Simulation summary

| compound | symmetry | method | result |
|---|---|---|---|
| SnPd₂La | P6₃/mmc, #194 | r2SCAN | cell volume V 177.9 Å³; number of atoms in the cell 8 |
| zinc(II) selenide | P4₂/mnm, #136 | MACE-MPA-0 (machine-learned potential) | unit cell volume (Z = 4) 199.9 Å³ |
| Nb₃FeSe₈S₂ | Pm, #6 | r2SCAN+rVV10 | volume of the conventional unit cell 298.5 Å³; number of atoms in the cell 14 |
| BiFr₃ | I4/mmm, #139 | HSE06 | conventional cell volume 445.7 Å³; number of formula units Z 2 |